First-principles data

Calculations on the neutral Fe vacancy (V_Fe) in orthorhombic Fe3B (Wyckoff 8d, x = 0.18, y = 0.06, z = 0.65, iron-rich growth) with r2SCAN meta-GGA yield an unrelaxed E_form of 2.19 eV and a change in net magnetisation of -2.7 μ_B.